Computed values

compound  symmetry  functional  result
Hf₃ZrSe₈  R3̄m, #166  HSE06+D3(BJ)  unit-cell volume (hexagonal axes) 870.9 Å³; number of formula units Z 3
Zr₂CoCuGe₂  Pmc2₁, #26  r²SCAN  unit cell volume 190.9 Å³; number of atoms in the cell 12